DFT results

Formula & Space group & Method & Result \\
\hline
RbHg(HF2)F4 & P-1 & DFT-r2SCAN & mean atoms-in-molecules (AIM) basin volume for Rb 25.7 Å³; mean atoms-in-molecules (AIM) basin volume for Hg 14.4 Å³; mean atoms-in-molecules (AIM) basin volume for H 0.8 Å³; mean atoms-in-molecules (AIM) basin volume for F 15.3 Å³ \\
RbMgRhF6 & Imma & DFT-r2SCAN & mean atoms-in-molecules (AIM) basin volume for Rb 29.4 Å³; mean atoms-in-molecules (AIM) basin volume for Mg 4.4 Å³; mean atoms-in-molecules (AIM) basin volume for Rh 12.1 Å³; mean atoms-in-molecules (AIM) basin volume for F 14.7 Å³ \\
MgCuAu4Zn2 & R-3m & DFT-r2SCAN & mean atoms-in-molecules (AIM) basin volume for Mg 5.3 Å³; mean atoms-in-molecules (AIM) basin volume for Cu 11.3 Å³; mean atoms-in-molecules (AIM) basin volume for Au 21.4 Å³; mean atoms-in-molecules (AIM) basin volume for Zn 11.7 Å³ \\
VTe2 & R-3m & r2SCAN+rVV10 & mean atoms-in-molecules (AIM) basin volume for V 11.6 Å³; mean atoms-in-molecules (AIM) basin volume for Te 33.3 Å³ \\
Co21Ge2B6 & Fm-3m & DFT-r2SCAN & mean atoms-in-molecules (AIM) basin volume for Co 10.0 Å³; mean atoms-in-molecules (AIM) basin volume for Ge 12.9 Å³; mean atoms-in-molecules (AIM) basin volume for B 7.3 Å³ \\
Zr6RhSb2 & P-62m & DFT-r2SCAN & mean atoms-in-molecules (AIM) basin volume for Zr 17.9 Å³; mean atoms-in-molecules (AIM) basin volume for Rh 26.7 Å³; mean atoms-in-molecules (AIM) basin volume for Sb 30.8 Å³ \\
Ni2GaSeS2 & P1 & DFT-r2SCAN & mean atoms-in-molecules (AIM) basin volume for Ni 13.3 Å³; mean atoms-in-molecules (AIM) basin volume for Ga 13.3 Å³; mean atoms-in-molecules (AIM) basin volume for Se 26.7 Å³; mean atoms-in-molecules (AIM) basin volume for S 22.8 Å³ \\
Cs2CeY2S6 & C2/m & r2SCAN+rVV10 & mean atoms-in-molecules (AIM) basin volume for Cs 37.5 Å³; mean atoms-in-molecules (AIM) basin volume for Ce 18.4 Å³; mean atoms-in-molecules (AIM) basin volume for Y 14.6 Å³; mean atoms-in-molecules (AIM) basin volume for S 33.9 Å³ \\
Fr2LaInCl6 & Fm-3m & r2SCAN+rVV10 & mean atoms-in-molecules (AIM) basin volume for Fr 49.5 Å³; mean atoms-in-molecules (AIM) basin volume for La 20.2 Å³; mean atoms-in-molecules (AIM) basin volume for In 27.4 Å³; mean atoms-in-molecules (AIM) basin volume for Cl 37.9 Å³ \\
Ca3Ni2Pt7 & R-3m & DFT-r2SCAN & mean atoms-in-molecules (AIM) basin volume for Ca 12.9 Å³; mean atoms-in-molecules (AIM) basin volume for Ni 12.3 Å³; mean atoms-in-molecules (AIM) basin volume for Pt 21.0 Å³ \\
IrPd2In4 & I4/mmm & DFT-r2SCAN & mean atoms-in-molecules (AIM) basin volume for Ir 22.3 Å³; mean atoms-in-molecules (AIM) basin volume for Pd 19.4 Å³; mean atoms-in-molecules (AIM) basin volume for In 18.3 Å³ \\
Y3IrAl3SnSi & P-6 & DFT-r2SCAN & mean atoms-in-molecules (AIM) basin volume for Y 15.8 Å³; mean atoms-in-molecules (AIM) basin volume for Ir 38.0 Å³; mean atoms-in-molecules (AIM) basin volume for Al 11.1 Å³; mean atoms-in-molecules (AIM) basin volume for Sn 35.0 Å³; mean atoms-in-molecules (AIM) basin volume for Si 30.8 Å³ \\
C27H24FeN2 & P1 & r2SCAN+rVV10 & mean atoms-in-molecules (AIM) basin volume for N 13.9 Å³; mean atoms-in-molecules (AIM) basin volume for H 6.8 Å³; mean atoms-in-molecules (AIM) basin volume for Fe 10.1 Å³; mean atoms-in-molecules (AIM) basin volume for C 10.5 Å³ \\
Fr4CrS4 & P42/nmc & r2SCAN+rVV10 & mean atoms-in-molecules (AIM) basin volume for Fr 44.2 Å³; mean atoms-in-molecules (AIM) basin volume for Cr 10.2 Å³; mean atoms-in-molecules (AIM) basin volume for S 36.9 Å³ \\
Ca2Mn2C2N & C2/m & DFT-r2SCAN & mean atoms-in-molecules (AIM) basin volume for Ca 12.6 Å³; mean atoms-in-molecules (AIM) basin volume for Mn 10.0 Å³; mean atoms-in-molecules (AIM) basin volume for C 16.3 Å³; mean atoms-in-molecules (AIM) basin volume for N 13.0 Å³ \\
CsPu2Cl7 & Cmmm & r2SCAN+U & mean atoms-in-molecules (AIM) basin volume for Cs 41.1 Å³; mean atoms-in-molecules (AIM) basin volume for Pu 19.9 Å³; mean atoms-in-molecules (AIM) basin volume for Cl 33.2 Å³ \\
K2Ag2PuTe4 & C2/m & r2SCAN+rVV10 & mean atoms-in-molecules (AIM) basin volume for K 22.1 Å³; mean atoms-in-molecules (AIM) basin volume for Ag 21.9 Å³; mean atoms-in-molecules (AIM) basin volume for Pu 21.9 Å³; mean atoms-in-molecules (AIM) basin volume for Te 43.2 Å³ \\
RbCdBrCl2 & P4/mmm & r2SCAN+rVV10 & mean atoms-in-molecules (AIM) basin volume for Rb 30.1 Å³; mean atoms-in-molecules (AIM) basin volume for Cd 15.5 Å³; mean atoms-in-molecules (AIM) basin volume for Br 37.0 Å³; mean atoms-in-molecules (AIM) basin volume for Cl 32.0 Å³ \\
Cu4Zn3Ga2 & R-3m & DFT-r2SCAN & mean atoms-in-molecules (AIM) basin volume for Cu 13.1 Å³; mean atoms-in-molecules (AIM) basin volume for Zn 12.7 Å³; mean atoms-in-molecules (AIM) basin volume for Ga 16.1 Å³ \\
Rh6In2C & Fm-3m & DFT-r2SCAN & mean atoms-in-molecules (AIM) basin volume for Rh 15.4 Å³; mean atoms-in-molecules (AIM) basin volume for In 14.0 Å³; mean atoms-in-molecules (AIM) basin volume for C 6.8 Å³ \\
Ba2Au3Zn4Ga & P-4m2 & DFT-r2SCAN & mean atoms-in-molecules (AIM) basin volume for Ba 25.9 Å³; mean atoms-in-molecules (AIM) basin volume for Au 28.0 Å³; mean atoms-in-molecules (AIM) basin volume for Zn 16.9 Å³; mean atoms-in-molecules (AIM) basin volume for Ga 21.4 Å³ \\
Bi4O4Se3 & Amm2 & DFT-r2SCAN & mean atoms-in-molecules (AIM) basin volume for Bi 19.6 Å³; mean atoms-in-molecules (AIM) basin volume for O 13.6 Å³; mean atoms-in-molecules (AIM) basin volume for Se 28.5 Å³ \\
La3Rh6Sb2 & Im-3m & DFT-r2SCAN & mean atoms-in-molecules (AIM) basin volume for La 22.8 Å³; mean atoms-in-molecules (AIM) basin volume for Rh 17.5 Å³; mean atoms-in-molecules (AIM) basin volume for Sb 24.0 Å³ \\
LiTlY2Cl8 & P2/m & r2SCAN+rVV10 & mean atoms-in-molecules (AIM) basin volume for Li 4.1 Å³; mean atoms-in-molecules (AIM) basin volume for Tl 30.0 Å³; mean atoms-in-molecules (AIM) basin volume for Y 14.3 Å³; mean atoms-in-molecules (AIM) basin volume for Cl 33.6 Å³ \\